First-principles data

Within DFT (r2SCAN), Mg2WMoN4 (P-6m2) is found to have a field gradient Vzz (Mg) of -0.137 ×10²¹ V/m², a field gradient's asymmetry (Mg) of 0.00, a quadrupole coupling size (Mg) of 0.660 MHz, a highest NQR line (Mg) of 0.198 MHz, a field gradient Vzz (W) of -5.18 ×10²¹ V/m² and a field gradient's asymmetry (W) of 0.00.
Within DFT (r2SCAN), Sc8Ge3Se4S (R-3m) is found to have a field gradient Vzz (Ge) of 0.54 ×10²¹ V/m², a field gradient's asymmetry (Ge) of 0.16, a quadrupole coupling size (Ge) of 2.54 MHz, a highest NQR line (Ge) of 0.422 MHz, a field gradient Vzz (S) of 0.60 ×10²¹ V/m² and a field gradient's asymmetry (S) of 0.00.
Within r2SCAN+U, YInMo2O8 (P-3m1) is found to have a field gradient Vzz (Y) of -4.23 ×10²¹ V/m², a field gradient's asymmetry (Y) of 0.00, a field gradient Vzz (In) of -4.69 ×10²¹ V/m², a field gradient's asymmetry (In) of 0.00, a quadrupole coupling size (In) of 87.6 MHz and a highest NQR line (In) of 14.6 MHz.
Within DFT (r2SCAN), La2NiRh4Sb3 (P-4m2) is found to have a field gradient Vzz (La) of 1.78 ×10²¹ V/m², a field gradient's asymmetry (La) of 0.12, a quadrupole coupling size (La) of 8.85 MHz, a highest NQR line (La) of 1.89 MHz, a field gradient Vzz (Ni) of 2.20 ×10²¹ V/m² and a field gradient's asymmetry (Ni) of 0.00.
Within DFT (r2SCAN), K3LiCu2F9 (P-3m1) is found to have a field gradient Vzz (Li) of -0.075 ×10²¹ V/m², a field gradient's asymmetry (Li) of 0.27, a quadrupole coupling size (Li) of 0.072 MHz, a highest NQR line (Li) of 0.037 MHz, a field gradient Vzz (Cu) of -13.5 ×10²¹ V/m² and a field gradient's asymmetry (Cu) of 0.02.
Within DFT (r2SCAN), β-ReO2 is found to have a field gradient Vzz (Re) of -1.92 ×10²¹ V/m², a field gradient's asymmetry (Re) of 0.97, a quadrupole coupling size (Re) of 90.1 MHz, a highest NQR line (Re) of 23.9 MHz, a field gradient Vzz (O) of -7.86 ×10²¹ V/m² and a field gradient's asymmetry (O) of 0.59.
RbNaTl2Cl4 (P2/m) was studied in r2SCAN+rVV10, where its field gradient Vzz (Rb) equals -2.44 ×10²¹ V/m², its field gradient's asymmetry (Rb) equals 0.37, its quadrupole coupling size (Rb) equals 7.88 MHz, its highest NQR line (Rb) equals 4.03 MHz, its field gradient Vzz (Na) equals 0.21 ×10²¹ V/m² and its field gradient's asymmetry (Na) equals 0.68.
PdGa6Al (C2/m) was studied in DFT (r2SCAN), where its field gradient Vzz (Pd) equals -1.66 ×10²¹ V/m², its field gradient's asymmetry (Pd) equals 0.64, its quadrupole coupling size (Pd) equals 26.5 MHz, its highest NQR line (Pd) equals 7.44 MHz, its field gradient Vzz (Al) equals -1.41 ×10²¹ V/m² and its field gradient's asymmetry (Al) equals 0.42.